| crystal | symmetry | functional | remark | result |
|---|---|---|---|---|
| ZrTi₅Zn₂In₄ | I4mm | PET-OMat-S (machine-learned potential) | - | unit cell volume 445.1 Å³; number of atoms in the cell 24 |
| SiO₂ | Fd3̄m | MACE-MPA-0 (machine-learned potential) | - | cell volume V (24 atoms) 415.0 Å³; volume per atom 17.29 Å³ |
| Hf₅As₄ | P3̄m1 | r²SCAN | - | conventional cell volume 183.9 Å³; number of atoms in the cell 9; volume per atom 20.43 Å³ |
| ordered Na₀.₅Li₀.₅O | P6̄m2 | r²SCAN50 | - | cell volume 42.31 Å³; number of atoms in the cell 4 |
| Ba₄NaAgLi₂Te₄F₄ | I4̄2m | GGA-PBEsol | - | conventional cell volume 794.4 Å³; number of atoms in the cell 32 |
| K₂CdSnS₄ | I4̄2m | r²SCAN+D3(BJ) | - | cell volume 398.4 Å³; number of formula units Z 2 |
| HfTa₃Ga₂ | Fmm2 | r²SCAN | - | volume of the unit cell (24 atoms) 415.2 Å³ |
| ScInAuAl | Pmmm | GGA-PBEsol | - | conventional cell volume (4 atoms) 74.18 Å³; volume per atom 18.54 Å³ |
| B2 TaRu | Pm-3m | DFT-LDA | - | unit cell volume (Z = 1) 30.28 Å³; volume per atom 15.14 Å³ |
| In₂Al₃N₅ | R3m | r²SCAN+D4 | - | volume of the unit cell (hexagonal axes) 369.0 Å³; number of formula units Z 3 |
| Ag₄Sn | R3̄m | vdW-DF-cx | - | cell volume (hexagonal axes, Z = 3) 278.0 Å³; volume per atom 18.53 Å³ |
| Ca₄Mg₃In | R3̄m | r²SCAN | - | volume of the conventional unit cell (hexagonal axes, Z = 3) 725.8 Å³ |
| rock salt ScN | - | PET-OMat-S (machine-learned potential) | - | conventional cell volume 92.23 Å³; number of formula units Z 4; volume per atom 11.53 Å³ |
| AlBNP | Pmm2 | CHGNet 0.3.0 (machine-learned potential) | doubtful: it relaxed to a cell whose proportions differ from the given one's by over 8% | cell volume V (Z = 1) 47.42 Å³ |
| VO₂ | Pca2₁ | r²SCAN+U | - | unit cell volume (12 atoms) 117.4 Å³ |
| AuVO2 | R-3m | GGA-PBEsol | doubtful | unit-cell volume (hexagonal axes) 156.5 Å³; number of formula units Z 3 |
| BaMg₂Sb₂O₈ | R3̄ | r²SCAN | - | cell volume V (hexagonal axes, Z = 3) 556.2 Å³; volume per atom 14.26 Å³ |
| ordered Hf₀.₂₅Zr₀.₇₅C | Cmmm | HISS | - | conventional cell volume 204.2 Å³; number of atoms in the cell 16 |
| Zr₂Te₃F₂ | P1̄ | r²SCAN+rVV10 | - | unit cell volume 1744 Å³; number of atoms in the cell 70 |
| NaMoF₆ | C2/m | r²SCAN+U | - | unit-cell volume (16 atoms) 265.1 Å³; volume per atom 16.57 Å³ |
| Sn2In2Te5 | Cm | PET-OMat-S (machine-learned potential) | - | cell volume V 600.5 Å³; number of atoms in the cell 18 |
| Zr₄SnS₈ | R3̄m | r²SCAN | - | unit cell volume (hexagonal axes) 943.0 Å³; number of atoms in the cell 39 |
| ordered Mg₀.₂₅Cd₀.₇₅O | Cmc2₁ | MACE-MPA-0 (machine-learned potential) | - | volume of the conventional unit cell (32 atoms) 499.8 Å³; volume per atom 15.62 Å³ |
| kanonaite (MnAlSiO₅) | - | r²SCAN | - | conventional cell volume (32 atoms) 367.0 Å³; volume per atom 11.47 Å³ |